Formula & Space group & Case & Functional & Average volume per atom [Å3/atom] \\
\hline
ordered Cd0.2Zn0.8S0.6Te0.4 & No. 160 & at 4 GPa & MACE-MPA-0 (machine-learned potential) & 23.4 \\